Simulation summary

crystal; space group; system; theory; result
Ga2Al4P3Sb3; #115; -; r2SCAN meta-GGA; "lowest optical-branch frequency at the BZ center (negative for an imaginary mode) 52.66 cm-1; average lattice thermal conductivity at room temperature 26.46 W/mK; κL perpendicular to c at room temperature 31.95 W/mK; c-axis lattice thermal conductivity at room temperature 15.48 W/mK; average κL at room temperature (isotopically pure) 27.18 W/mK"
mercury(II) fluoride (HgF2); #62; uniaxial strain ∥ [100]: +2%; DFT (PBEsol); lowest optical-branch frequency at the BZ center (negative for an imaginary mode) 34.48 cm-1
TaTi3P2; #107; -; HSE06 hybrid DFT; lowest optical-branch frequency at the BZ center (negative for an imaginary mode) 123.3 cm-1
C6Cl4O2; #14; at p = 1.5 GPa; rVV10; lowest optical-branch frequency at the BZ center (negative for an imaginary mode) 26.74 cm-1
CuCoPd2As2; P-4m2; -; PET-OMat-S (machine-learned potential); lowest optical-branch frequency at the BZ center (negative for an imaginary mode) 55.10 cm-1
germanium diselenide (GeSe2); #186; (0001) in-plane biaxial strain of -4.5%; vdW-DF-cx; lowest optical-branch frequency at the BZ center (negative for an imaginary mode) 22.35 cm-1
Nb2GaSb3; #115; -; HSE06 hybrid DFT; lowest optical-branch frequency at the BZ center (negative for an imaginary mode) 93.29 cm-1
Fe5Si7; #107; -; MACE-MPA-0 (machine-learned potential); lowest optical-branch frequency at the BZ center (negative for an imaginary mode) 92.12 cm-1